Compound; Symmetry; Theory; Cell volume V [Å³]; Number of atoms in the cell
orthorhombic CsRbAgSb; Ama2, no. 40; hybrid DFT (HSE06); 658.1; 16
orthorhombic Sr4Pd4SbAs3; Imm2, no. 44; r2SCAN+rVV10; 582.9; 24